First-principles data

ZrSiS (space group P4/nmm, no. 129)
functional: phonons alone in r2SCAN, at 300 K
r2SCAN electron mean free path at 300 K: 24.3 nm

TiIrSi (space group Pnma, no. 62)
functional: phonons alone in r2SCAN, at 300 K
r2SCAN electron mean free path at 300 K: 1.2 nm